First-principles data

formula	symmetry	functional	energy of formation [eV per atom]
Rh4P5Te3	R3	r²SCAN	-0.55
Cu₉O₈	No. 10	r²SCAN	-0.65
MnCo2	P-3m1	r²SCAN	-0.04
Zn2VN3	Cmc21	r²SCAN+D4	-0.65
Ga(NO₂)(NO₃)₄	No. 5	r²SCAN+rVV10	-0.46
ThPtSb	No. 216	r²SCAN	-1.10
Hf₅CuGe₃	No. 193	r²SCAN	-0.60
Co₃O₅Cl	No. 157	r²SCAN+rVV10	-1.02
BeHCl	C2221	r²SCAN+rVV10	-0.87
Cu₂Be₇Te₈	No. 44	r²SCAN	-0.29
La2Ru4BP3	P4mm	r²SCAN	-1.02
LiMg₂Pt₂P₂	No. 115	r²SCAN	-0.66